Calculated properties

DFT-r2SCAN run on Y₂IrZnC (P4/mmm) finished: unit cell volume = 95.60 Å³, number of atoms in the cell = 5
SevenNet-l3i5 (machine-learned potential) run on K₂AcLaSe₄ (P2/m) finished: unit cell volume (Z = 1) = 273.7 Å³
r²SCAN+U, at 300 K with vibrations run on MgCr2O4 (Cmcm) finished: unit cell volume (28 atoms) = 265.7 Å³
r²SCAN+rVV10 run on Bi4Ge3O12 (I-43d) finished: unit cell volume (Z = 4) = 1147 Å³
DFT-PBEsol run on vacancy-ordered double perovskite Cs₂SnCl₆ finished: unit cell volume = 1108 Å³, number of formula units Z = 4
MACE-MPA-0 (machine-learned potential) run on Rb₂KP (Cmcm) finished: unit cell volume (Z = 4) = 628.1 Å³
r²SCAN+rVV10 run on Ga₅As₃Te₃ (Pmm2) finished: unit cell volume (Z = 1) = 287.4 Å³
HISS run on Al₂PAs (P3m1) finished: unit cell volume (12 atoms) = 257.5 Å³, volume per atom = 21.46 Å³
DFT-r2SCAN run on TiNiRhPt (Pmmm) finished: unit cell volume (4 atoms) = 54.16 Å³, volume per atom = 13.54 Å³
r²SCAN+rVV10 run on La₄PTe₃ (R3̄m) finished: unit cell volume (hexagonal axes, 24 atoms) = 770.4 Å³, volume per atom = 32.10 Å³
r²SCAN+rVV10 run on NaInMo₂O₈ (I4̄) finished: unit cell volume (Z = 2) = 281.3 Å³
DFT-r2SCAN run on Li3AlH6 (R-3) finished: unit cell volume (hexagonal axes) = 519.6 Å³, number of atoms in the cell = 60
DFT-PBEsol run on Al₂SbP (P3m1) finished: unit cell volume = 98.36 Å³, number of formula units Z = 1
DFT-r2SCAN run on Sr₃ZrTi₂O₉ (P4/mmm) finished: unit cell volume (15 atoms) = 192.1 Å³
DFT-PBEsol run on YTiZrIr2 (I-4m2) finished: unit cell volume (10 atoms) = 202.0 Å³
PET-OMAD-S (machine-learned potential) run on Li₂AlGa₂As (P3m1) finished: unit cell volume = 105.6 Å³, number of formula units Z = 1
HSEsol run on SrMg₈Hg₁₆Cd₇S₃₂ (I4̄2m) finished: unit cell volume = 3128 Å³, number of atoms in the cell = 128
DFT-r2SCAN run on WTiO₄ (Pmmm) finished: unit cell volume = 130.9 Å³, number of formula units Z = 2
DFT-HSE06 run on Hf₂C (P3̄m1) finished: unit cell volume (Z = 1) = 49.69 Å³
CHGNet 0.3.0 (machine-learned potential) run on LaNi₄Cu (P6̄m2) finished: unit cell volume (6 atoms) = 86.72 Å³, volume per atom = 14.45 Å³
rVV10 run on C₈H₉NS (P1̄) finished: unit cell volume (Z = 2) = 378.3 Å³
MS-B86bl run on LaBiO₂Se (P2₁/m) finished: unit cell volume (Z = 2) = 214.2 Å³
MACE-MPA-0 (machine-learned potential) run on CdCuS₂ (R3m) finished: unit cell volume (hexagonal axes, Z = 6) = 524.3 Å³
PET-OMat-S (machine-learned potential) run on Mo₂WRu₄Co (C2/m) finished: unit cell volume = 227.2 Å³, number of atoms in the cell = 16
PBE+D3(BJ) run on PbBi₆S₁₀ (R3̄m) finished: unit cell volume (hexagonal axes, Z = 3) = 1301 Å³, volume per atom = 25.52 Å³
r²SCAN+D3(BJ) run on YScAg2 (P4/mmm) finished: unit cell volume = 85.57 Å³, number of formula units Z = 1
DFT-r2SCAN run on Ag₂AuF (R3m) finished: unit cell volume (hexagonal axes, Z = 3) = 186.1 Å³
DFT-PBEsol run on InGa₆N₇ (R3m) finished: unit cell volume (hexagonal axes) = 501.2 Å³, number of formula units Z = 3, volume per atom = 11.93 Å³
vdW-DF2 run on B1 LaBi finished: unit cell volume = 320.5 Å³, number of atoms in the cell = 8
DFT-r2SCAN run on Sr₂PdAu (P2₁/m) finished: unit cell volume (8 atoms) = 226.7 Å³
DFT-r2SCAN run on chalcopyrite MgSiAs2 (I-42d) finished: unit cell volume = 373.4 Å³, number of atoms in the cell = 16
DFT-PBE run on bcc Ti finished: unit cell volume = 34.55 Å³, number of atoms in the cell = 2